orthorhombic Bi₃GaS₆ (Cmc2₁), Bi vacancy defect (Vac_Bi), site 8b at 0.19 0.4 0.07, in the growth that favours it most by r²SCAN+rVV10 with HSE06 band edges (remark: further charges may be stable) -> formation energy with Fermi level at valence band top (charge +3) -1.64 eV, formation energy with Fermi level at valence band top (charge +2) -0.78 eV, formation energy with Fermi level at valence band top (charge +1) -0.21 eV, formation energy with Fermi level at valence band top (charge 0) 1.54 eV, formation energy with Fermi level at valence band top (charge -1) 2.21 eV, formation energy with Fermi level at valence band top (charge -2) 3.82 eV
orthorhombic HfPdSi (Pnma), neutral interstitial Al (Alᵢ), 24-atom cell by HSE06 -> computed gap between filled and empty levels 0.000 eV
orthorhombic silver dicyanamide (Pnma), +2.4% biaxial strain in the (100) plane, other dimensions held by HSE12s -> computed band gap 5.0 eV
orthorhombic Y₃RuSe₂(1 5 0) (Immm) by r2SCAN -> work function 3.2 eV
rhombohedral NiRh₂Sn₄ (R3̄m) by r2SCAN -> states at the Fermi level per eV per atom of its element (Ni 3d) 0.50, states at the Fermi level per eV per atom of its element (Rh 4d) 0.46, states at the Fermi level per eV per atom of its element (Sn 5s) 0.063, states at the Fermi level per eV per atom of its element (Sn 5p) 0.28
monoclinic CuAsO₄ (C2/m) by r²SCAN+rVV10 -> hole density of states mass 5.7 m_e, effective density of valence states at 300 K 3.4e+20 per cm³, distance to the next valence band 0.52 eV
AgRuF6 (R-3) by r2SCAN -> formation energy -1.8 eV per atom
orthorhombic Sr₆Au₅Bi (Cmmm) by r2SCAN -> electrons per atom (filled shells, Au 5d) 9.9, band centre from the Fermi level (filled shells, Au 5d) -4.48 eV, electrons per atom (filled shells, Bi 6s) 1.8, band centre from the Fermi level (filled shells, Bi 6s) -10.75 eV, electrons per atom (filled shells, Bi 6p) 4.8, band centre from the Fermi level (filled shells, Bi 6p) -1.97 eV
monoclinic Ca₄CuIn (C2/c) by r2SCAN -> states at the Fermi level per eV per atom of its element (Ca 3d) 0.46, states at the Fermi level per eV per atom of its element (Cu 3d) 0.046, states at the Fermi level per eV per atom of its element (In 5s) 0.017, states at the Fermi level per eV per atom of its element (In 5p) 0.77
monoclinic RbSb₂F₇ (P2₁/c) by r²SCAN+rVV10 -> field gradient Vzz (Rb) 3.20 ×10²¹ V/m², field gradient's asymmetry (Rb) 0.81, quadrupole coupling size (Rb) 10.3 MHz, highest NQR line (Rb) 5.70 MHz
non-crystalline Si₃₃.₃₃O₆₆.₆₇, Br-on-O substitution (Br_O), mean over sites by HSE06 (remark: this method missed its lab check; a learned potential made the glass; HSE06 spreads holes too much in silica; only 2 of 6 sites gave a value) -> vertical level above valence band (charge -1 to 0) 2.66 eV, vertical level below conduction band (charge -1 to 0) 4.80 eV
TaNiVS4 (Imma) by r²SCAN + spin-orbit coupling -> orbital moments (spins along b, Ni) 0.072 μB, orbital moments (spins along b, V) -0.009 μB, orbital moments (spins along a, Ni) 0.044 μB, orbital moments (spins along a, Ta) -0.017 μB, orbital moments (spins along a, V) -0.016 μB